Simulation summary

| Compound | Symmetry | Functional | Hole mobility at 600 K (AMSET) [cm2/V·s] | Peak thermoelectric power factor (PF) for holes calculated with AMSET at 600 K [μW/(cm K²)] | p-type Seebeck coefficient S (10¹⁹ cm⁻³, 600 K, AMSET) [μV/K] | Maximum p-type thermoelectric figure of merit at 600 K (assumed κ_L) | μ_h (AMSET, 600 K, second-best axis) [cm2/V·s] | 1/τ_POP (holes, pure crystal, 600 K) [per ps] |
|---|---|---|---|---|---|---|---|---|
| Ga4GeSb2S | I-42m, #121 | AMSET without the carriers' screening of phonons (r2SCAN's bands fitted to HSE06's, with spin-orbit coupling) | 90 | 34.8 | 363 | 1.00 | 91 | 33.1 |